Computed values

compound & space group & method & result \\
\hline
V2Mn3Ga3 & Immm, orthorhombic & r2SCAN & interband ε2 (0.5 eV) 30; interband ε2 (0.75 eV) 30; interband ε2 (1 eV) 31; interband ε2 (1.25 eV) 27; interband ε2 (1.5 eV) 27; interband ε2 (2 eV) 25 \\
Hf6IrAl2 & P-62m, hexagonal & r2SCAN & interband ε2 (3 eV) 16; interband ε2 (5 eV) 11 \\
AuZn5Ga2 & Cm, monoclinic & r2SCAN & interband ε2 (0.5 eV) 95; interband ε2 (0.75 eV) 64; interband ε2 (1 eV) 51; interband ε2 (1.25 eV) 38; interband ε2 (1.5 eV) 29; interband ε2 (2 eV) 25 \\
Ni8Si & I4/mmm, tetragonal & r2SCAN & interband ε2 (3 eV) 11; interband ε2 (5 eV) 5.6 \\
Ni2CuZn9 & P-1, triclinic & r2SCAN & interband ε2 (3 eV) 15; interband ε2 (5 eV) 6.1 \\
Zr2Cu4Zn5 & Fmmm, orthorhombic & r2SCAN & interband ε2 (0.5 eV) 50; interband ε2 (0.75 eV) 51; interband ε2 (1 eV) 49; interband ε2 (1.25 eV) 49; interband ε2 (1.5 eV) 36; interband ε2 (2 eV) 24 \\
Cs2BiTe3 & Cmcm, orthorhombic & r2SCAN+rVV10 & interband ε2 (0.5 eV) 0.00; interband ε2 (0.75 eV) 0.00; interband ε2 (1 eV) 0.13; interband ε2 (1.25 eV) 4.7; interband ε2 (1.5 eV) 5.7; interband ε2 (2 eV) 3.0 \\
Ti3AuO & Pm-3m, cubic & r2SCAN & interband ε2 (0.5 eV) 42; interband ε2 (0.75 eV) 42; interband ε2 (1 eV) 34; interband ε2 (1.25 eV) 32; interband ε2 (1.5 eV) 24; interband ε2 (2 eV) 21 \\
CuAl2Se4 & I-42m, tetragonal & r2SCAN & interband ε2 (0.5 eV) 7.7; interband ε2 (0.75 eV) 3.7; interband ε2 (1 eV) 0.26; interband ε2 (1.25 eV) 1.1; interband ε2 (1.5 eV) 2.5; interband ε2 (2 eV) 1.2 \\
Ti2PtAl & F-43m, cubic & r2SCAN & interband ε2 (0.5 eV) 2.4; interband ε2 (0.75 eV) 11; interband ε2 (1 eV) 22; interband ε2 (1.25 eV) 19; interband ε2 (1.5 eV) 16; interband ε2 (2 eV) 24 \\
Pd2TeSe2 & P21/m & r2SCAN & interband ε2 (0.5 eV) 57; interband ε2 (0.75 eV) 44; interband ε2 (1 eV) 39; interband ε2 (1.25 eV) 31; interband ε2 (1.5 eV) 24; interband ε2 (2 eV) 16 \\
ZrPt2Au & I4/mmm, tetragonal & r2SCAN & interband ε2 (0.5 eV) 0.33; interband ε2 (0.75 eV) 0.49; interband ε2 (1 eV) 2.6; interband ε2 (1.25 eV) 12; interband ε2 (1.5 eV) 23; interband ε2 (2 eV) 23 \\